Calculated properties

- K2IrBr6 (potassium iridium bromide) (C2/m, #12): r2SCAN+rVV10 calculated band gap with spin-orbit coupling 0.00 eV
- ordered Ga0.75Al0.25P0.75Sb0.25 (R3m, #160): GFN1-xTB (tight binding) shear modulus (Hill average) 21.12 GPa, Young's modulus (Hill average) 57.26 GPa, elastic constant C11 99.10 GPa, elastic constant C12 62.53 GPa, elastic constant C13 36.10 GPa, elastic constant C33 128.7 GPa
- NaC2O2 (C2/m, #12): DFT (PBEsol) (remark: without LO-TO splitting) highest zone-center phonon 1818 cm⁻¹
- Au8Ga2Sn intermetallic (C2/m, #12): r2SCAN meta-GGA states at the Fermi level per eV per atom of its element (Au 5d) 0.11, states at the Fermi level per eV per atom of its element (Ga 4s) 0.14, states at the Fermi level per eV per atom of its element (Ga 4p) 0.43, states at the Fermi level per eV per atom of its element (Sn 5s) 0.16, states at the Fermi level per eV per atom of its element (Sn 5p) 0.46